DFT results

Task: estimate the r²SCAN+DMFT at 600 K with a fixed double counting result for Nb12CrGa5C6 in P-62m (double counting: fixed, bands: r2scan, kelvin: 600).
Answer: relative DMFT spectral weight of the magnetic ions at the poorer gap edge (taken as 0 for no gap or a gap set by a wide band) 0.00 %

Q: What does PBEsol+DMFT at 600 K give for popovite (Cu₅O₁₀As₂)?
A: The relative DMFT spectral weight of the magnetic ions at the poorer gap edge (taken as 0 for no gap or a gap set by a wide band) is 53 %.

Task: estimate the PBEsol+DMFT at 600 K with a fixed double counting result for the calcium cobalt nitride CaCoN in P4₂/mmc, tetragonal (double counting: fixed, bands: pbesol, kelvin: 600).
Answer: relative DMFT spectral weight of the magnetic ions at the poorer gap edge (taken as 0 for no gap or a gap set by a wide band) 0.00 %

Task: estimate the r²SCAN+DMFT at 600 K with J = 0.95 eV and a fixed double counting result for Mn3Fe2Si3 in P63/mcm (j: 0.95, double counting: fixed, kelvin: 600).
Answer: relative DMFT spectral weight of the magnetic ions at the poorer gap edge (taken as 0 for no gap or a gap set by a wide band) 0.00 %

Task: estimate the r²SCAN+DMFT at 600 K result for the vanadium selenide V₂Se₉ in C2/c, monoclinic.
Answer: relative DMFT spectral weight of the magnetic ions at the poorer gap edge (taken as 0 for no gap or a gap set by a wide band) 0.00 %

Q: What does r²SCAN+DMFT at 600 K with a fixed double counting give for NiCu₂SiS₄ in Fmm2, orthorhombic (double counting: fixed, bands: r2scan, kelvin: 600)?
A: The relative DMFT spectral weight of the magnetic ions at the poorer gap edge (taken as 0 for no gap or a gap set by a wide band) is 0.00 %.

Q: What does r²SCAN+DMFT at 600 K with a fixed double counting give for Sn₄Pd₃CoFeTi₄ in P4₂mc, tetragonal (double counting: fixed, bands: r2scan, kelvin: 600)?
A: The relative DMFT spectral weight of the magnetic ions at the poorer gap edge (taken as 0 for no gap or a gap set by a wide band) is 0.00 %.

Q: What does r²SCAN+DMFT at 600 K with a fixed double counting give for Ni₂Pd₁₁Sn₃ intermetallic in P4/mmm, tetragonal (double counting: fixed, bands: r2scan, kelvin: 600)?
A: The relative DMFT spectral weight of the magnetic ions at the poorer gap edge (taken as 0 for no gap or a gap set by a wide band) is 0.00 %.

Task: estimate the r²SCAN+DMFT at 300 K with a fixed double counting result for orthorhombic TiNiSi in Pnma (double counting: fixed, bands: r2scan, kelvin: 300).
Answer: relative DMFT spectral weight of the magnetic ions at the poorer gap edge (taken as 0 for no gap or a gap set by a wide band) 0.00 %

Task: estimate the PBEsol+DMFT at 600 K with a fixed double counting result for NbMo6S8 in R-3 (double counting: fixed, bands: pbesol, kelvin: 600).
Answer: relative DMFT spectral weight of the magnetic ions at the poorer gap edge (taken as 0 for no gap or a gap set by a wide band) 0.00 %

Task: estimate the PBEsol+DMFT at 600 K with a fixed double counting result for Mn₂Co₃Al intermetallic in Cmmm, orthorhombic.
Answer: relative DMFT spectral weight of the magnetic ions at the poorer gap edge (taken as 0 for no gap or a gap set by a wide band) 0.00 %

Task: estimate the PBEsol+DMFT at 600 K with U = 5 eV and a fixed double counting result for the technetium manganese boride TcMn₂B in I4̄, tetragonal (u: 5.0, double counting: fixed, bands: pbesol, kelvin: 600).
Answer: relative DMFT spectral weight of the magnetic ions at the poorer gap edge (taken as 0 for no gap or a gap set by a wide band) 0.00 %

Q: What does r²SCAN+DMFT at 600 K with a fixed double counting give for Zr3Ti2Fe2Pd4Sn5 in P42/nmc (double counting: fixed, bands: r2scan, kelvin: 600)?
A: The relative DMFT spectral weight of the magnetic ions at the poorer gap edge (taken as 0 for no gap or a gap set by a wide band) is 0.00 %.

Q: What does PBEsol+DMFT at 600 K with a fixed double counting give for Zr3Ti3Cr6Ge5Si in P-62m (double counting: fixed, bands: pbesol, kelvin: 600)?
A: The relative DMFT spectral weight of the magnetic ions at the poorer gap edge (taken as 0 for no gap or a gap set by a wide band) is 0.00 %.

Q: What does PBEsol+DMFT at 600 K give for the ruthenium oxide Ru₃O₈ in Pmna, orthorhombic?
A: The relative DMFT spectral weight of the magnetic ions at the poorer gap edge (taken as 0 for no gap or a gap set by a wide band) is 0.00 %.

Task: estimate the r²SCAN+DMFT at 600 K with a fixed double counting result for NaSc2Ti2VN6 in P-3m1 (double counting: fixed, bands: r2scan, kelvin: 600).
Answer: relative DMFT spectral weight of the magnetic ions at the poorer gap edge (taken as 0 for no gap or a gap set by a wide band) 0.00 %

Task: estimate the r²SCAN+DMFT at 600 K with a fixed double counting result for the iron nickel silicide Fe₂NiSi in F4̄3m, cubic.
Answer: relative DMFT spectral weight of the magnetic ions at the poorer gap edge (taken as 0 for no gap or a gap set by a wide band) 0.00 %

Task: estimate the PBEsol+DMFT at 600 K with U = 6.6 eV, J = 0.65 eV and a fixed double counting result for the calcium yttrium iron arsenide Ca₂YFe₆As₆ in I4/mmm, tetragonal (u: 6.6, j: 0.65, double counting: fixed, bands: pbesol, kelvin: 600).
Answer: relative DMFT spectral weight of the magnetic ions at the poorer gap edge (taken as 0 for no gap or a gap set by a wide band) 0.00 %

Q: What does r²SCAN+DMFT at 600 K with a fixed double counting give for AcCoNi₂ intermetallic in R3̄m, rhombohedral (double counting: fixed, bands: r2scan, kelvin: 600)?
A: The relative DMFT spectral weight of the magnetic ions at the poorer gap edge (taken as 0 for no gap or a gap set by a wide band) is 0.00 %.

Q: What does PBEsol+DMFT at 600 K give for the aluminum vanadium oxide AlVO₃ in R3̄, rhombohedral?
A: The relative DMFT spectral weight of the magnetic ions at the poorer gap edge (taken as 0 for no gap or a gap set by a wide band) is 88 %.

Task: estimate the r²SCAN+DMFT at 600 K with a fixed double counting result for the cobalt indium germanide Co₄InGe₃ in R3, rhombohedral.
Answer: relative DMFT spectral weight of the magnetic ions at the poorer gap edge (taken as 0 for no gap or a gap set by a wide band) 0.00 % and site-averaged persistent magnetic moment μ_Co in DMFT 0.27 μB

Q: What does r²SCAN+DMFT at 600 K with a fixed double counting give for MnFeAl in I4mm (double counting: fixed, kelvin: 600)?
A: The relative DMFT spectral weight of the magnetic ions at the poorer gap edge (taken as 0 for no gap or a gap set by a wide band) is 0.00 %.

Task: estimate the r²SCAN+DMFT at 600 K result for the barium osmium oxide Ba₄Os₃O₁₂ in R3̄m, rhombohedral (double counting: following, bands: r2scan, kelvin: 600).
Answer: relative DMFT spectral weight of the magnetic ions at the poorer gap edge (taken as 0 for no gap or a gap set by a wide band) 0.00 %

Q: What does PBEsol+DMFT at 600 K with a fixed double counting give for ZrCo2Zn in Fm-3m (double counting: fixed, kelvin: 600)?
A: The relative DMFT spectral weight of the magnetic ions at the poorer gap edge (taken as 0 for no gap or a gap set by a wide band) is 0.00 %.

Task: estimate the r²SCAN+DMFT at 600 K with a fixed double counting result for Heusler Co2MnGa in Fm-3m.
Answer: relative DMFT spectral weight of the magnetic ions at the poorer gap edge (taken as 0 for no gap or a gap set by a wide band) 0.00 % and site-averaged persistent magnetic moment μ_Mn in DMFT 3.26 μB

Task: estimate the PBEsol+DMFT at 600 K with a fixed double counting result for MgCo₈Ru₃ intermetallic in P3̄m1, trigonal (double counting: fixed, bands: pbesol, kelvin: 600).
Answer: relative DMFT spectral weight of the magnetic ions at the poorer gap edge (taken as 0 for no gap or a gap set by a wide band) 0.00 %

Q: What does PBEsol+DMFT at 600 K give for CrNb12O10 in I4mm (double counting: following, bands: pbesol, kelvin: 600)?
A: The relative DMFT spectral weight of the magnetic ions at the poorer gap edge (taken as 0 for no gap or a gap set by a wide band) is 0.00 %.

Q: What does PBEsol+DMFT at 600 K with a fixed double counting give for TiVN2 in I41/amd?
A: The relative DMFT spectral weight of the magnetic ions at the poorer gap edge (taken as 0 for no gap or a gap set by a wide band) is 0.00 %.

Task: estimate the r²SCAN+DMFT at 600 K with a fixed double counting result for Co₃Rh₄ZnAl₄ intermetallic in P4/mmm, tetragonal (double counting: fixed, bands: r2scan, kelvin: 600).
Answer: relative DMFT spectral weight of the magnetic ions at the poorer gap edge (taken as 0 for no gap or a gap set by a wide band) 0.00 %

Q: What does r²SCAN+DMFT at 600 K with a fixed double counting give for the calcium chromium silicide CaCrSi in P4/nmm, tetragonal (double counting: fixed, bands: r2scan, kelvin: 600)?
A: The relative DMFT spectral weight of the magnetic ions at the poorer gap edge (taken as 0 for no gap or a gap set by a wide band) is 0.00 %.

Task: estimate the PBEsol+DMFT at 600 K with no U on the anions result for the dysprosium cobalt oxide Dy₃CoO₆ in Cmc2₁, orthorhombic (double counting: following, bands: pbesol, kelvin: 600) (remark: 4f levels left out).
Answer: relative DMFT spectral weight of the magnetic ions at the poorer gap edge (taken as 0 for no gap or a gap set by a wide band) 71 %

Task: estimate the r²SCAN+DMFT at 600 K result for Ti₃SiN₂ in P6₃/mmc, hexagonal.
Answer: relative DMFT spectral weight of the magnetic ions at the poorer gap edge (taken as 0 for no gap or a gap set by a wide band) 0.00 %